Computed values

| Compound | Space group | Method | Result |
|---|---|---|---|
| intermetallic ScNiAl2 | Cmcm | DFT-r2SCAN | vibrational free energy at 50 K 44 meV atom⁻¹; vibrational free energy at 100 K 42 meV atom⁻¹; vibrational free energy at 200 K 31 meV atom⁻¹; vibrational free energy at 298 K 10 meV atom⁻¹; vibrational free energy at 600 K -95 meV atom⁻¹; vibrational free energy at 1000 K -294 meV atom⁻¹ |
| intermetallic NbPd14Au | P4/mmm | DFT-r2SCAN | interband contribution to ε2 at 3 eV 13; interband contribution to ε2 at 5 eV 5.6 |